DFT results

DFT (r2SCAN) run on Mg₂NiPt [Fm3̄m] finished: unit-cell volume (16 atoms) = 235.0 Å³, volume per atom = 14.69 Å³
r2SCAN+rVV10 run on Cs₁₂Pb₁₂B₁₂Se₃₇ [P1] finished: unit-cell volume = 2300 Å³, number of formula units Z = 1, volume per atom = 31.50 Å³
WC run on WC-type molybdenum mononitride [P6̄m2] finished: unit-cell volume (2 atoms) = 20.07 Å³
rVV10 run on SnGe3O4 [I4mm] finished: unit-cell volume = 256.4 Å³, number of formula units Z = 2
DFT (r2SCAN) run on palladium pyrophosphate [P3̄1m] finished: unit-cell volume (11 atoms) = 147.2 Å³
DFT (PBE) run on zinc sulfide [P3m1] finished: unit-cell volume (16 atoms) = 322.1 Å³
MACE-MPA-0 (machine-learned potential) run on Sr3CaS2O2 [P4/mmm] finished: unit-cell volume = 178.5 Å³, number of formula units Z = 1
vdW-DF3-opt2 run on CaBi₂Se₄ [R3̄m] finished: unit-cell volume (hexagonal axes) = 589.7 Å³, number of atoms in the cell = 21, volume per atom = 28.08 Å³